Calculated properties

Calculations on Cl₂F₂Tc [Immm, No. 71] with r2SCAN+rVV10 shifted to the HSE06 gap yield a RI at 589 nm (along a) of 2.55, a refractive index for 589 nm light polarised parallel to the b-axis of 2.14 and a c-axis refractive index at 589 nm of 1.97.